Calculated properties

[r2SCAN meta-GGA] Mg3HfFe8 [R3m, rhombohedral]: field gradient Vzz (Hf) = -0.87 ×10²¹ V/m², field gradient's asymmetry (Hf) = 0.00, quadrupole coupling size (Hf) = 71.0 MHz, highest NQR line (Hf) = 15.2 MHz
[r2SCAN with spin–orbit coupling] HfCoP [Pnma, orthorhombic] (remark: The undoped crystal's own electrons and holes change the coefficient by 10 μV/K or more up to 10²¹ per cm³ at 300 K, up to 10²¹ at 600 K and up to 10²¹ at 900 K, and the second set's often at heavier doping and lower temperature too. Those values, of which some even have their sign reversed, hang on the overlap, and on giving electrons and holes the same relaxation time. r2SCAN can close a real gap. HSE06 gives these bands no gap): undoped Seebeck coefficient (a, 300 K) = 28 μV/K, undoped Seebeck coefficient (a, 600 K) = 30 μV/K, undoped Seebeck coefficient (a, 900 K) = 7 μV/K, undoped Seebeck coefficient (b, 300 K) = -24 μV/K, undoped Seebeck coefficient (b, 600 K) = -32 μV/K, undoped Seebeck coefficient (b, 900 K) = -32 μV/K
[r2SCAN+rVV10] C9H10Br3NO [P-1, triclinic]: bulk over shear modulus = 1.62, longitudinal sound speed = 3.18 km/s, transverse sound speed = 1.85 km/s, mean sound speed = 2.05 km/s, Debye temperature = 276 K, minimum lattice thermal conductivity = 0.78 W/(m K)
[r2SCAN meta-GGA] Ca2Pd4GaSb3 [P-4m2, tetragonal]: plasma frequency = 4.82 eV, rms Fermi velocity = 6.35 ×10⁵ m/s, resistivity times mean free path = 13.9 ×10⁻¹⁶ Ω m², lowest plasma frequency = 4.29 eV, highest plasma frequency = 5.07 eV, resistivity times mean free path along best axis = 12.2 ×10⁻¹⁶ Ω m²
[r2SCAN meta-GGA] Zr2Se [P4/nmm, tetragonal]: field gradient Vzz (Se) = 0.49 ×10²¹ V/m², field gradient's asymmetry (Se) = 0.00
[HSE06 hybrid DFT] Rb2AgAlH6 [I4/mmm]: calculated band gap = 2.10 eV
[DFT (PBEsol)] (101)-oriented Ti2RuNi2Al5 surface [P4/mmm, tetragonal], slab thickness = 11.4 Å: density of states within about 0.2 eV of the Fermi level = 0.692 states/eV per atom
[r2SCAN meta-GGA] MnN [F-43m, cubic]: electrons per atom (filled shells, Mn 3d) = 5.2, band centre from the Fermi level (filled shells, Mn 3d) = -3.41 eV, electrons per atom (filled shells, N 2p) = 4.3, band centre from the Fermi level (filled shells, N 2p) = -4.96 eV
[r2SCAN meta-GGA] TaPdAl [I4mm, tetragonal]: states at Fermi level with spin-orbit coupling = 0.36 per eV per atom
[r2SCAN meta-GGA] MnNi4Au [F-43m]: states at Fermi level with spin-orbit coupling = 0.90 per eV per atom
[r2SCAN meta-GGA] huntite-type GdGa3(BO3)4: other spins edge below the valence band top = 0.00 eV, other spins edge above the conduction band bottom = 1.18 eV
[r2SCAN meta-GGA] BaAsF5 [P-1, triclinic]: mean Bader basin volume (Ba) = 24.1 Å³, mean Bader basin volume (As) = 13.6 Å³, mean Bader basin volume (F) = 14.7 Å³
[r2SCAN meta-GGA] NdN [P63mc]: formation energy = -1.53 eV per atom [experiment: NdN (rock salt, Fm-3m): formation enthalpy -327 kJ/mol, or -1.69 eV/atom]
[WC] Nb3S4 [P6_3/m, hexagonal], Br at the S position (Br_S) (6-fold site), 4.17% Br doping: density of states within about 0.4 eV of the Fermi level = 0.444 states/eV per atom
[r2SCAN+rVV10] SeF4 [P2_12_12_1, orthorhombic]: hole mass (along c) = 1.5 m_e, hole mass (along b) = 2.7 m_e, hole mass (along a) = 3.5 m_e
[PET-MAD-S 1.6 (machine-learned potential)] Rh2In2Sn [P-3m1, trigonal]: lowest optical phonon at the zone centre (negative if imaginary) = 106.7 cm⁻¹